Calculated properties

formula; symmetry; theory; result
triclinic C8H18Cu3N12O6S2; P-1; r2SCAN+rVV10; "T_ord (mean field) 46 K; paramagnetic Curie temperature θp 46 K; magnon band width 47 meV"
orthorhombic Fe2Cs3S4; Pnma; DFT-r2SCAN; "T_ord (mean field) 959 K; paramagnetic Curie temperature θp -365 K; magnon band width 127 meV; largest spin-wave velocity 35 km/s"
monoclinic CsK2Mn3P4O14Cl; P2/c; r2SCAN+U; "T_ord (mean field) 41 K; paramagnetic Curie temperature θp -28 K; magnon band width 4.4 meV; largest spin-wave velocity 1.4 km/s; spin-wave velocity along the slowest direction 0.26 km/s"
tetragonal IrMnSrP2; I-4m2; DFT-r2SCAN; "T_ord (mean field) 644 K; paramagnetic Curie temperature θp -804 K"
cubic Cr4GaAgS8; F-43m; DFT-r2SCAN; "T_ord (mean field) 251 K; paramagnetic Curie temperature θp 214 K; magnon band width 61 meV; largest spin-wave velocity 2.4 km/s"
Gd2FeSbO7; Imma; r2SCAN+U; "T_ord (mean field) 238 K; paramagnetic Curie temperature θp -52 K; magnon band width 25 meV; largest spin-wave velocity 1.6 km/s"
orthorhombic FeFr2Te2; Ibam; r2SCAN+rVV10; "T_ord (mean field) 721 K; paramagnetic Curie temperature θp 721 K; magnon band width 140 meV"
hexagonal Ni2Ag3O4; P63/mmc; DFT-r2SCAN; "T_ord (mean field) 177 K; paramagnetic Curie temperature θp 176 K; magnon band width 172 meV"